Simulation summary

Crystal	Symmetry	Functional	Result
SnS2	Fd-3m	PET-MAD-S 1.6+D3(BJ) (machine-learned potential)	conventional cell volume 1107 Å³; number of atoms in the cell 48; volume per atom 23.06 Å³
CaPd4Bi2	P42/mnm	PBEsol	cell volume 282.2 Å³; number of formula units Z 2
SrNb2S4	Pbcm	r2SCAN	volume of the unit cell 593.3 Å³; number of atoms in the cell 28
Tl2NpPuSe4	P2/m, No. 10	r2SCAN+rVV10	cell volume V (8 atoms) 239.7 Å³
Ru3Al5	Cmm2, No. 35	PET-MAD-S 1.6 (machine-learned potential)	conventional cell volume 224.6 Å³; number of atoms in the cell 16; volume per atom 14.04 Å³
CaCdSn	P-62m	LDA	unit-cell volume (Z = 3) 219.5 Å³
In2Al5AsSb6	Cm, No. 8	PBEsol	unit cell volume (28 atoms) 827.3 Å³
CsRb2Au3Sb2	R-3m, No. 166	MS0	volume of the conventional unit cell (hexagonal axes) 846.7 Å³; number of formula units Z 3; volume per atom 35.28 Å³
HfZr2C3	I4/mmm, No. 139	r2SCAN+D3(BJ)+SOC	cell volume V (12 atoms) 152.9 Å³
OsTeSe	P2/m, No. 10	SCAN+rVV10	conventional cell volume 123.3 Å³; number of formula units Z 2
VMoS5	I4mm	PBE	unit cell volume 426.9 Å³; number of formula units Z 2
Ca3LaNi2	C2/m	r2SCAN	volume of the unit cell 699.1 Å³; number of formula units Z 4; volume per atom 29.13 Å³